At the r²SCAN + spin-orbit coupling level, Ag3S8SnY3 (space group R-3m) (remark: The undoped crystal's own electrons and holes change the coefficient by 10 μV/K or more up to 10¹⁹ per cm³ at 600 K and up to 10²⁰ at 900 K, and the second set's often at heavier doping and lower temperature too. Those values, of which some even have their sign reversed, hang on the gap, and on giving electrons and holes the same relaxation time. r2SCAN usually makes a gap too narrow. HSE06 gives these bands a gap of 1.05 eV) shows an intrinsic Seebeck coefficient along the a axis at 300 K of -288 uV/K, an intrinsic Seebeck coefficient along the a axis at 600 K of -168 uV/K, an intrinsic Seebeck coefficient along the a axis at 900 K of -131 uV/K, an intrinsic Seebeck coefficient along the c axis at 300 K of 689 uV/K, an intrinsic Seebeck coefficient along the c axis at 600 K of 500 uV/K and an intrinsic Seebeck coefficient along the c axis at 900 K of 428 uV/K.

According to r²SCAN + spin-orbit coupling, GeLiNd (space group P-62m) (remark: The undoped crystal's own electrons and holes change the coefficient by 10 μV/K or more up to 10²⁰ per cm³ at 300 K, up to 10²⁰ at 600 K and up to 10²¹ at 900 K, and the second set's often at heavier doping and lower temperature too. Those values, of which some even have their sign reversed, hang on the overlap, and on giving electrons and holes the same relaxation time. r2SCAN can close a real gap. In the DFT code and without spin-orbit coupling, HSE06 gives these bands no gap) has a thermopower S (undoped, T = 300 K) of -53 uV/K, a thermopower S (undoped, T = 600 K) of -43 uV/K and a thermopower S (undoped, T = 900 K) of -30 uV/K.

According to r²SCAN + spin-orbit coupling, LuTe3 (space group Cmcm) (remark: The undoped crystal's own electrons and holes change the coefficient by 10 μV/K or more up to 10²⁰ per cm³ at 300 K, up to 10²¹ at 600 K and up to 10²¹ at 900 K, and the second set's often at heavier doping and lower temperature too. Those values, of which some even have their sign reversed, hang on the overlap, and on giving electrons and holes the same relaxation time. r2SCAN can close a real gap) has an intrinsic Seebeck coefficient along the c axis at 300 K of -4 uV/K, an intrinsic Seebeck coefficient along the c axis at 600 K of -7 uV/K and an intrinsic Seebeck coefficient along the c axis at 900 K of -10 uV/K.

At the r²SCAN + spin-orbit coupling level, CaGe2 (space group P-3m1) (remark: The undoped crystal's own electrons and holes change the coefficient by 10 μV/K or more up to 10²⁰ per cm³ at 300 K, up to 10²⁰ at 600 K and up to 10²⁰ at 900 K, and the second set's often at heavier doping and lower temperature too. Those values, of which some even have their sign reversed, hang on the overlap, and on giving electrons and holes the same relaxation time. r2SCAN can close a real gap. HSE06 gives these bands no gap) shows an intrinsic Seebeck coefficient along the a axis at 300 K of -37 uV/K, an intrinsic Seebeck coefficient along the a axis at 600 K of -64 uV/K and an intrinsic Seebeck coefficient along the a axis at 900 K of -81 uV/K.